Calculated properties

When PCl5 (tetragonal, P4/n) is measured, the density is 2.1 g/cm³. r2SCAN+rVV10 predicts that PCl5 (phosphorus pentachloride) [C2/m, No. 12] has an energy above hull of 0.0 meV/atom, a cohesive energy of 2.51 eV/atom and a density of 2.33 g/cm³.